First-principles data

L21 ScPd$_2$Ga / PBEsol / conventional cell volume (Z = 4) 249.6 Å³
Li1 Po4 Te3 (Pm$\bar{3}$m) / r2SCAN+rVV10 / conventional cell volume (Z = 1) 266.0 Å³
Sr2MnWO6 (C2/c) / r²SCAN / conventional cell volume (Z = 4) 513.6 Å³
MgZn6Ga2 (Immm) / PBEsol / conventional cell volume 287.7 Å³ / number of formula units Z 2
Fe1 Hf1 Rh1 Tl1 (F$\bar{4}$3m) / r²SCAN / conventional cell volume (Z = 4) 257.6 Å³ / volume per atom 16.10 Å³
Co1 Sn4 (P4/nbm) / r²SCAN / conventional cell volume (Z = 2) 222.7 Å³
CsNa2Sb (R3m) / MACE-MPA-0 (machine-learned potential) / conventional cell volume (hexagonal axes) 533.4 Å³ / number of formula units Z 3 / volume per atom 44.45 Å³
Au2 Ba1 Ge2 (P4/nmm) / r²SCAN / conventional cell volume 227.5 Å³ / number of atoms in the cell 10
rutile WO$_2$ (P4$_2$/mnm) / PBEsol / conventional cell volume (Z = 2) 65.90 Å³
Hf1 Pb1 (Pm$\bar{3}$m) / r2SCAN+rVV10 / conventional cell volume 45.79 Å³ / number of formula units Z 1 / volume per atom 22.89 Å³
Mg3 Si2 Y1 (P6/mmm) / PET-OMat-S (machine-learned potential) / conventional cell volume 123.9 Å³ / number of formula units Z 1 / volume per atom 20.65 Å³
Ca1 O6 Sn2 Sr1 (P4/mmm) / MACE-MPA-0 (machine-learned potential) / conventional cell volume (10 atoms) 136.7 Å³ / volume per atom 13.67 Å³
N10 Ta3 V3 (Amm2) / PBEsol / conventional cell volume (32 atoms) 371.5 Å³
Cs1 Na2 (I4/mcm) / r²SCAN / conventional cell volume 1513 Å³ / number of formula units Z 8 / volume per atom 63.06 Å³
La2 Ni2 Te1 (R$\bar{3}$m) / r²SCAN / conventional cell volume (hexagonal axes) 376.5 Å³ / number of atoms in the cell 15
SnMoO3 (P21/c) / r2SCAN+rVV10 / conventional cell volume (80 atoms) 1137 Å³ / volume per atom 14.21 Å³
hexagonal perovskite Ba$_5$Nb$_4$O$_{15}$ / SCAN / conventional cell volume (24 atoms) 344.2 Å³
CsCdBiBr6 (P312) / PBEsol / conventional cell volume (9 atoms) 365.0 Å³
Mg4CBr4 (I4/mmm) / LDA / conventional cell volume (Z = 2) 340.5 Å³
Cd3SeS2 (Fdd2) / r2SCAN+rVV10 / conventional cell volume 2506 Å³ / number of formula units Z 16 / volume per atom 26.10 Å³
Ba2Pd4AgSn3 (P-4m2) / r²SCAN / conventional cell volume 241.7 Å³ / number of atoms in the cell 10
In2AlGaO6 (Cm) / PBEsol / conventional cell volume 242.3 Å³ / number of formula units Z 2 / volume per atom 12.11 Å³
Ga1 In3 N7 Sc3 (R3m) / PET-OMAD-S (machine-learned potential) / conventional cell volume (hexagonal axes) 483.5 Å³ / number of formula units Z 3
β-cristobalite SiO$_2$ (I$\bar{4}$2d) / LDA / conventional cell volume (Z = 4) 176.0 Å³ / volume per atom 14.67 Å³
Cl1 I1 Nb1 (F$\bar{4}$3m) / r²SCAN / conventional cell volume 1219 Å³ / number of atoms in the cell 48
Hf3 O8 Sn1 (Immm) / PBE / conventional cell volume (24 atoms) 307.4 Å³
Hf1 Ta3 W2 (P4/mmm) / PBEsol / conventional cell volume (Z = 1) 104.8 Å³ / volume per atom 17.47 Å³
Ag1 Pd15 Sn4 (P4/mmm) / r²SCAN / conventional cell volume 318.4 Å³ / number of atoms in the cell 20 / volume per atom 15.92 Å³
Ge7 Sn1 (P$\bar{4}$3m) / GFN1-xTB (tight binding) / conventional cell volume 201.4 Å³ / number of formula units Z 1
Al6 Tc1 Ti1 (P4/mmm) / r²SCAN / conventional cell volume 119.8 Å³ / number of formula units Z 1 / volume per atom 14.97 Å³
Ba2 Ir1 Se6 Ta1 (P$\bar{3}$m1) / r²SCAN / conventional cell volume (10 atoms) 265.6 Å³
Bi2In2Se5 (R3m) / r2SCAN+rVV10 / conventional cell volume (hexagonal axes) 791.1 Å³ / number of atoms in the cell 27